Calculated properties

We ran r²SCAN+rVV10 on In6WO12(12-3-1) (R-3) covered by CaCO3(21-34) (R-3c) and found that its work per unit area to separate the interface into two free surfaces is 1.12 J/m2, its minimum atom–atom distance between film and substrate is 2.08 Å and its interfacial dipole is -0.08 eV.
When MgTe(11-20) (P63mc) covered by Cu(100) (Fm-3m), coincidence cell 2 is calculated with r²SCAN+rVV10 (remark: this method failed a lab check: work of separation), the work per unit area to separate the interface into two free surfaces is 1.07 J/m2.
We ran r²SCAN+rVV10 on Sb2Se3(100) (Pnma) covered by MgCu2(110) (Fd-3m) (remark: this method failed a lab check: work of separation) and found that its work per unit area to separate the interface into two free surfaces is 1.52 J/m2.
We ran r²SCAN+rVV10 on Fm-3m BaF2(110) on F-43m TiPtSn(110) and found that its work per unit area to separate the interface into two free surfaces is 1.16 J/m2, its minimum atom–atom distance between film and substrate is 1.91 Å and its interfacial dipole is -1.52 eV.
When AlAs(110) (F-43m) covered by Pb3O4(100) (Pbam) is calculated with r²SCAN+rVV10, the work per unit area to separate the interface into two free surfaces is 1.47 J/m2, the minimum atom–atom distance between film and substrate is 1.74 Å and the interfacial dipole is -0.07 eV.
When FeNi3(100) (Pm-3m) covered by Hf3Si2(100) (P4/mbm) is calculated with r²SCAN+rVV10, the work per unit area to separate the interface into two free surfaces is 4.57 J/m2, the minimum atom–atom distance between film and substrate is 2.27 Å and the Φ(Hf3Si2) − Φ(FeNi3) is -0.575 eV.
We ran r²SCAN+rVV10 on R-3c LaAlO3(0001) on R-3m CsICl2(01-12) and found that its work per unit area to separate the interface into two free surfaces is 0.393 J/m2, its minimum atom–atom distance between film and substrate is 2.72 Å and its interfacial dipole is 0.00467 eV.
We ran r²SCAN+rVV10 on a film of Ir(001) on ZrO2(001) (tetragonal zirconia type) (remark: this method failed a lab check: a work of adhesion's change between two substrates) and found that its reversible work per unit area to separate the interface into two free surfaces is 1.88 J/m2, its work of adhesion (capped at twice the metal surface energy) is 1.88 J/m2 and its Young contact angle θY is 118 degrees.
When Co2MnSi(110) (Fm-3m) covered by YSi(001) (Cmcm), coincidence cell 2 is calculated with r²SCAN+rVV10, the work per unit area to separate the interface into two free surfaces is 2.45 J/m2, the minimum atom–atom distance between film and substrate is 2.30 Å and the Φ(YSi) − Φ(Co2MnSi) is -1.62 eV.
When UO2F2(0001) (R-3m) covered by CaIn2P2(0001) (P63/mmc) is calculated with r²SCAN+rVV10, the work per unit area to separate the interface into two free surfaces is 0.956 J/m2, the minimum atom–atom distance between film and substrate is 2.06 Å and the interfacial dipole is -3.08 eV.
We ran r²SCAN+rVV10 on MgSiAs2(110) (I-42d) covered by BeTe(110) (F-43m) and found that its reversible work per unit area to separate the interface into two free surfaces is 0.55 J/m2, its d_min across the interface is 2.21 Å and its interfacial dipole is 0.12 eV.
When BN(110) (F-43m) covered by ZrTe2(0001) (P-3m1) is calculated with r²SCAN+rVV10 (remark: this method failed a lab check: work of separation), the work per unit area to separate the interface into two free surfaces is 0.37 J/m2.
When HgCdTe2(112) (P-4m2) [zincblende (110)] covered by CaF2(110) (Fm-3m), coincidence cell 2 is calculated with r²SCAN+rVV10, the work per unit area to separate the interface into two free surfaces is 0.228 J/m2, the minimum atom–atom distance between film and substrate is 2.17 Å and the interfacial dipole is -1.82 eV.
When RbNdS2(10-11) (R-3m) covered by KF(100) (Fm-3m), coincidence cell 3 is calculated with r²SCAN+rVV10, the work per unit area to separate the interface into two free surfaces is 0.236 J/m2, the minimum atom–atom distance between film and substrate is 2.77 Å and the interfacial dipole is 0.159 eV.
When NiO(100) (Fm-3m) covered by CuAl(001) (C2/m) is calculated with r²SCAN+rVV10 (remark: this method failed a lab check: work of separation), the work per unit area to separate the interface into two free surfaces is 2.47 J/m2.
When VRh3(110) (Pm-3m) covered by Ti5Te4(110) (I4/m) is calculated with r²SCAN+rVV10, the work per unit area to separate the interface into two free surfaces is 2.38 J/m2, the minimum atom–atom distance between film and substrate is 2.29 Å and the Φ(Ti5Te4) − Φ(VRh3) is -0.523 eV.